Simulation summary

Zr₂HfSe₆ (space group #162) by LDA -> cell volume V (9 atoms) 214.8 Å³
Al₄NbY (space group #216) by r2SCAN -> volume of the conventional unit cell 428.2 Å³, number of atoms in the cell 24
Y2Zr4O11 (space group Cc) by r2SCAN -> unit cell volume 830.3 Å³, number of atoms in the cell 68, volume per atom 12.21 Å³
CaBaS₂ (space group #194) by r²SCAN+rVV10 -> unit cell volume 217.1 Å³, number of formula units Z 2
Cu₂MgSiTe₂S₂ (space group #31) by r2SCAN -> unit cell volume 364.3 Å³, number of formula units Z 2
HfZr2Sn2 (space group P4/mbm) by r2SCAN -> volume of the unit cell (Z = 2) 225.5 Å³
VHf₃C₂Si₂ (space group #156) by PBEsol -> unit-cell volume 112.9 Å³, number of atoms in the cell 8
Pt₂Nb (space group #227) by vdW-DF -> cell volume V (Z = 8) 418.3 Å³
GaIr₇ (space group #225) by r2SCAN -> unit-cell volume 453.5 Å³, number of atoms in the cell 32
BaSCNCl (space group #11) by HSEsol -> unit cell volume (Z = 2) 226.4 Å³, volume per atom 22.64 Å³
monoclinic rubidium tantalate (space group #12) by PBEsol -> unit cell volume (40 atoms) 661.8 Å³
Pb₄Zn₂I₁₁Br (space group #6) by rVV10 -> volume of the unit cell 732.9 Å³, number of formula units Z 1